Simulation summary

LiMnAs (space group P4/nmm, tetragonal) / AM05 (remark: other calculations of this phase find no net moment) / magnetic moment: 1.62 μB per formula unit
AuGe₃₂Si₃₁ (space group P-43m, cubic) / r2SCAN meta-GGA / magnetic moment: 0.00 μB per formula unit